Calculated properties

* MgZn₂O₃ (Cc): r2SCAN unit cell volume (24 atoms) 283.2 Å³
* NaAuO (Cmme): PBE unit cell volume 236.2 Å³, number of formula units Z 4, volume per atom 19.69 Å³
* TiMo₂S₃Se₃ (P3m1): optB88-vdW unit cell volume 182.0 Å³, number of atoms in the cell 9, volume per atom 20.22 Å³
* MgTeO₃·6H₂O (R3): r²SCAN+rVV10 unit cell volume (hexagonal axes, 69 atoms) 605.8 Å³
* CsCdBi (P4/nmm): SevenNet-0 (machine-learned potential) (remark: doubtful: it relaxed to a cell whose proportions differ from the given one's by over 8%) unit cell volume (Z = 2) 252.8 Å³
* Ti4Si3Ge (P2/m): WC unit cell volume 117.8 Å³, number of formula units Z 1, volume per atom 14.72 Å³
* Hf₃Co₈Ni (R3m): r2SCAN unit cell volume (hexagonal axes) 469.8 Å³, number of formula units Z 3
* GdCuAs₂ (P2₁/m): r2SCAN unit cell volume (8 atoms) 152.9 Å³
* Cs₂AsF₅ (Cmcm): r2SCAN unit cell volume (32 atoms) 651.2 Å³, volume per atom 20.35 Å³
* ZnGaTiN₃ (P2₁): r2SCAN unit cell volume (24 atoms) 282.5 Å³
* Al₂AsBi (P3m1): PET-OMat-S (machine-learned potential) unit cell volume 113.1 Å³, number of formula units Z 1, volume per atom 28.27 Å³
* Rb2AuCl (Cmcm): WC unit cell volume (16 atoms) 565.5 Å³, volume per atom 35.34 Å³